First-principles data

| compound | space group | functional | result |
|---|---|---|---|
| Ti$_2$AlB$_6$ | P6/mmm | r2SCAN | absolute value of eQV_zz/h at the aluminum nucleus 2.46 MHz; frequency of the uppermost Al NQR line 0.738 MHz |
| KBeInF$_4$ | P2$_1$/m | r²SCAN+rVV10 | absolute value of eQV_zz/h at the beryllium nucleus 0.275 MHz; frequency of the uppermost Be NQR line 0.152 MHz; EFG V$_{zz}$ (In) 8.25 ×10²¹ V/m²; EFG asymmetry parameter η at the In site 0.30; absolute value of eQV_zz/h at the indium nucleus 154 MHz; frequency of the uppermost In NQR line 25.5 MHz |
| Sr$_3$Ca$_2$Zn$_2$ | C2/m | r2SCAN | absolute value of eQV_zz/h at the zinc nucleus 7.35 MHz; frequency of the uppermost Zn NQR line 2.14 MHz |
| AgMgCrCl$_6$ | P$\bar{3}$1c | r²SCAN+U | absolute value of eQV_zz/h at the chlorine nucleus 21.7 MHz; frequency of the uppermost Cl NQR line 12.5 MHz |
| Zr$_3$Ru$_2$Cu | P4/mmm | r2SCAN | absolute value of eQV_zz/h at the copper nucleus 5.57 MHz; frequency of the uppermost Cu NQR line 2.78 MHz |
| MoO(AsO$_4$) | P4/n | r²SCAN+U+rVV10 | absolute value of eQV_zz/h at the arsenic nucleus 14.1 MHz; frequency of the uppermost As NQR line 7.04 MHz |
| ordered Zr$_{1.5}$Ti$_{0.5}$Sb | Immm | r2SCAN | absolute value of eQV_zz/h at the antimony nucleus 10.6 MHz; frequency of the uppermost Sb NQR line 3.15 MHz |
| CsBa2Ti2F11 | I-4m2 | r²SCAN+U | absolute value of eQV_zz/h at the titanium nucleus 53.2 MHz; frequency of the uppermost Ti NQR line 11.3 MHz |
| Sr$_2$YbPaO$_6$ | R$\bar{3}$m | r2SCAN | absolute value of eQV_zz/h at the oxygen nucleus 1.54 MHz; frequency of the uppermost O NQR line 0.458 MHz |
| SrNiPdAs2 | P4/nmm | r2SCAN | absolute value of eQV_zz/h at the nickel nucleus 3.56 MHz; frequency of the uppermost Ni NQR line 1.78 MHz |
| Ca$_2$LaScS$_4$ | P2/m | r2SCAN | absolute value of eQV_zz/h at the scandium nucleus 2.15 MHz; frequency of the uppermost Sc NQR line 0.447 MHz |
| PrZn$_2$Al$_2$ | I4/mmm | r2SCAN | absolute value of eQV_zz/h at the aluminum nucleus 5.97 MHz; frequency of the uppermost Al NQR line 1.79 MHz |
| Hf$_4$CP$_2$N | P$\bar{3}$m1 | r2SCAN | absolute value of eQV_zz/h at the nitrogen nucleus 0.161 MHz; frequency of the uppermost N NQR line 0.121 MHz |
| MgRuAs | Pnma | r2SCAN | absolute value of eQV_zz/h at the ruthenium nucleus 30.1 MHz; frequency of the uppermost Ru NQR line 8.59 MHz; EFG V$_{zz}$ (As) 9.68 ×10²¹ V/m²; EFG asymmetry parameter η at the As site 0.54; absolute value of eQV_zz/h at the arsenic nucleus 72.8 MHz; frequency of the uppermost As NQR line 38.1 MHz |
| ordered K$_2$AuI$_{0.5}$Br$_{0.5}$ | P2/m | r²SCAN+rVV10 | absolute value of eQV_zz/h at the bromine nucleus 11.0 MHz; frequency of the uppermost Br NQR line 6.31 MHz |
| La$_2$NiIrO$_6$ | P$\bar{1}$ | r²SCAN+U | absolute value of eQV_zz/h at the nickel nucleus 6.29 MHz; frequency of the uppermost Ni NQR line 3.17 MHz |